Ga$_{2}$In$_{2}$As$_{3}$Sb [P3m1, #156], under 0.5 GPa
functional: DFT (PBEsol)
volume per atom: 26.7 Å³/atom

CaBa$_{2}$Te$_{3}$ [P-3m1, #164], Ca-on-Ba antisite, growth conditions most conducive to defect formation
functional: r²SCAN+rVV10 with HSE06 band edges
E$_{form}$ (E$_{F}$ at midgap): 0.12 eV